tetragonal Bi₂NdO₄I (P4/mmm), electrons as charge carriers / r2SCAN+SOC / Seebeck coefficient at 300 K (doping 1e+18 per cm³) -334 μV/K / Seebeck coefficient at 300 K (doping 1e+19 per cm³) -153 μV/K / Seebeck coefficient at 300 K (doping 1e+20 per cm³) -43 μV/K
tetragonal In₂Zn₅S₈ (I4̄m2), hole carriers / r2SCAN+SOC / Seebeck coefficient at 300 K (doping 1e+18 per cm³) 597 μV/K / Seebeck coefficient at 300 K (doping 1e+19 per cm³) 402 μV/K / Seebeck coefficient at 300 K (doping 1e+20 per cm³) 227 μV/K / Seebeck coefficient at 300 K (doping 1e+21 per cm³) 90 μV/K
PrAuGe (P63mc), holes / r2SCAN+SOC (remark: The undoped crystal's own electrons and holes change the coefficient by 10 μV/K or more up to 10²¹ per cm³ at 300 K, up to 10²¹ at 600 K and up to 10²¹ at 900 K, and the second set's often at heavier doping and lower temperature too. Those values, of which some even have their sign reversed, hang on the overlap, and on giving electrons and holes the same relaxation time. r2SCAN can close a real gap. In the DFT code and without spin-orbit coupling, HSE06 gives these bands no gap) / Seebeck coefficient at 300 K (doping 1e+18 per cm³) -7 μV/K / Seebeck coefficient at 300 K (doping 1e+19 per cm³) -7 μV/K / Seebeck coefficient at 300 K (doping 1e+20 per cm³) -7 μV/K / Seebeck coefficient at 300 K (doping 1e+21 per cm³) 0 μV/K
orthorhombic BeGeN₂ (Pna2₁), hole carriers / r2SCAN+SOC / Seebeck coefficient at 300 K (doping 1e+18 per cm³) 562 μV/K / Seebeck coefficient at 300 K (doping 1e+19 per cm³) 368 μV/K / Seebeck coefficient at 300 K (doping 1e+20 per cm³) 199 μV/K / Seebeck coefficient at 300 K (doping 1e+21 per cm³) 81 μV/K
Bi2GeO5 (C2/c), electrons / r2SCAN+SOC / Seebeck coefficient at 300 K (doping 1e+18 per cm³) -556 μV/K / Seebeck coefficient at 300 K (doping 1e+19 per cm³) -359 μV/K / Seebeck coefficient at 300 K (doping 1e+20 per cm³) -175 μV/K
CdGeAsP (I212121), electrons / HSE06+SOC / Seebeck coefficient at 300 K (doping 1e+18 per cm³) -175 μV/K / Seebeck coefficient at 300 K (doping 1e+19 per cm³) -55 μV/K
cubic PtBaGe (P2₁3), hole carriers / HSE06+SOC / Seebeck coefficient at 300 K (doping 1e+18 per cm³) 6 μV/K / Seebeck coefficient at 300 K (doping 1e+19 per cm³) 6 μV/K / Seebeck coefficient at 300 K (doping 1e+20 per cm³) 6 μV/K / Seebeck coefficient at 300 K (doping 1e+21 per cm³) 6 μV/K
monoclinic TeSe₂ (C2), hole carriers / HSE06+SOC / Seebeck coefficient at 300 K (doping 1e+18 per cm³) 510 μV/K / Seebeck coefficient at 300 K (doping 1e+19 per cm³) 317 μV/K / Seebeck coefficient at 300 K (doping 1e+20 per cm³) 157 μV/K / Seebeck coefficient at 300 K (doping 1e+21 per cm³) 47 μV/K